monoclinic lanthanum oxyorthosilicate was studied in r²SCAN, where its u_rms(O) along a at 298 K equals 0.089 Å, its rms vibrational amplitude of O in the b direction at 298 K equals 0.092 Å and its rms thermal displacement of O atoms parallel to c at 298 K equals 0.097 Å.

Within r²SCAN+rVV10, amorphous InMgOx (In:Mg = 72:28) (remark: a learned potential made the glass) is found to have a ρ of 6.060 g/cc, a Young's modulus of 111.919 GPa, a ⟨CN_cation⟩ of 5.356, a mean bond distance of 2.125 Å and a formation energy of -2.032 eV per atom.

PbCaNa2O4 (space group P2/m) was studied in r²SCAN, where its volume equals 13 Å³ per atom.

Within r²SCAN, Sr8NiRh2 (space group P-1) is found to have a net spin moment of 0.0 μB per atom.

Within LAK, Mg2Hg2BeZn3S8 (space group Pm) (remark: doubtful: it includes the strain energy of another functional's geometry) is found to have a ΔEf of -0.9 eV per atom.

Within PET-OMat-S (machine-learned potential), Ti5VC6 (space group P-3m1) is found to have a wavenumber of the lowest-lying optical phonon at the Brillouin zone centre (negative if imaginary) of 119.8 cm⁻¹.

Within RPA@r²SCAN, WTa2B6 (space group R-3m) is found to have a ΔEf of -0.5 eV per atom.

SnGe4 (space group R3m) was studied in PBEsol (remark: metallic, and in good metals electrons carry most of the heat; the lattice part leaves out scattering by electrons, so may be too high), where its wavenumber of the lowest-lying optical phonon at the Brillouin zone centre (negative if imaginary) equals 36.13 cm⁻¹, its orientation-averaged phonon thermal conductivity at 300 K equals 19.25 W/m-K, its κ_lat ⊥ c at 300 K equals 21.34 W/m-K, its c-axis lattice thermal conductivity at 300 K equals 15.08 W/m-K and its directionally averaged lattice thermal conductivity at 300 K without isotope scattering equals 20.82 W/m-K.